Ba2Au6GeSb in No. 12 | r2SCAN | energy above hull (E_hull) 122 meV atom⁻¹ | cohesive energy 3.60 eV atom⁻¹ | electronic density of states at the Fermi level N(EF) 0.35 per eV per atom | unrenormalized Sommerfeld coefficient γ0 8.1 mJ/(mol K²) | mass density 10.64 g/cc | DFT+SOC formation energy -0.493 eV atom⁻¹
intermetallic CaYPd2 in No. 225 | r2SCAN | energy above hull (E_hull) 24 meV atom⁻¹ | cohesive energy 4.38 eV atom⁻¹ | electronic density of states at the Fermi level N(EF) 0.49 per eV per atom | unrenormalized Sommerfeld coefficient γ0 4.64 mJ/(mol K²) | mass density 6.67 g/cc
intermetallic PdPt4Cu in No. 123 | r2SCAN | energy above hull (E_hull) 47 meV atom⁻¹ | cohesive energy 5.18 eV atom⁻¹ | electronic density of states at the Fermi level N(EF) 1.42 per eV per atom | unrenormalized Sommerfeld coefficient γ0 20.04 mJ/(mol K²) | mass density 18 g/cc | DFT+SOC formation energy -0.064 eV atom⁻¹
CsCuPuCl6 (cesium copper plutonium chloride) in No. 5 | r²SCAN+rVV10 | energy above hull (E_hull) 74 meV atom⁻¹ | cohesive energy 3.70 eV atom⁻¹ | electronic density of states at the Fermi level N(EF) 0.72 per eV per atom | unrenormalized Sommerfeld coefficient γ0 15.21 mJ/(mol K²) | mass density 3.70 g/cc | DFT+SOC formation energy -1.872 eV atom⁻¹
intermetallic PdCu5Au6 in No. 71 | r2SCAN | energy above hull (E_hull) 6 meV atom⁻¹ | cohesive energy 3.75 eV atom⁻¹ | electronic density of states at the Fermi level N(EF) 0.28 per eV per atom | unrenormalized Sommerfeld coefficient γ0 7.9 mJ/(mol K²) | mass density 14.99 g/cc | DFT+SOC formation energy -0.087 eV atom⁻¹
Ba3Sc2TaO9 (barium scandium tantalum oxide) in No. 164 | r2SCAN | energy above hull (E_hull) 31 meV atom⁻¹ | cohesive energy 6.53 eV atom⁻¹ | electronic density of states at the Fermi level N(EF) 0.29 per eV per atom | unrenormalized Sommerfeld coefficient γ0 10.3 mJ/(mol K²) | mass density 6.45 g/cc | DFT+SOC formation energy -3.351 eV atom⁻¹
intermetallic Pd3Zn2Al2 in No. 166 | r2SCAN | energy above hull (E_hull) 68 meV atom⁻¹ | cohesive energy 3.86 eV atom⁻¹ | electronic density of states at the Fermi level N(EF) 0.24 per eV per atom | unrenormalized Sommerfeld coefficient γ0 3.92 mJ/(mol K²) | mass density 7.87 g/cc
intermetallic Ni4Rh4Ga in No. 139 | r2SCAN | energy above hull (E_hull) 87 meV atom⁻¹ | cohesive energy 4.90 eV atom⁻¹ | electronic density of states at the Fermi level N(EF) 1.26 per eV per atom | unrenormalized Sommerfeld coefficient γ0 26.73 mJ/(mol K²) | mass density 10.65 g/cc